First-principles data

1. Ba2LaTaO6 [C2/m]: r2SCAN conduction-band effective mass along b 0.51 m_0, electron effective mass along a direction 2° from [001] 0.60 m_0, m$_e$* at 2° from the (100) plane normal 16 m_0
2. Ti$_2$NiPdGe$_2$ [No. 6]: r2SCAN m$_e$* at 16° from the (100) plane normal 0.83 m_0, conduction-band effective mass along b 1.3 m_0, electron effective mass along a direction 16° from [001] 1.4 m_0
3. TaHS$_2$ [No. 160]: r2SCAN+rVV10 in-plane electron effective mass m*$_{ab}$ 0.67 m_0, electron mass parallel to the c-axis 0.80 m_0
4. Rb3KFe2O8 [P-3m1]: r2SCAN+U in-plane electron effective mass m*$_{ab}$ 3.9 m_0
5. Tl$_2$AgBrCl$_3$ [No. 38]: r2SCAN+rVV10 conduction-band effective mass along b 2.2 m_0, electron mass parallel to the c-axis 4.3 m_0
6. NaZn$_2$GaO$_4$ [No. 121]: r2SCAN in-plane electron effective mass m*$_{ab}$ 0.29 m_0, electron mass parallel to the c-axis 0.27 m_0
7. BaV$_2$Cl$_6$ [No. 162]: r2SCAN+U+rVV10 in-plane electron effective mass m*$_{ab}$ 3.7 m_0, electron mass parallel to the c-axis 2.1 m_0
8. Cs$_3$KMo$_2$S$_8$ [No. 164]: r2SCAN+rVV10 in-plane electron effective mass m*$_{ab}$ 1.7 m_0, electron mass parallel to the c-axis 3.1 m_0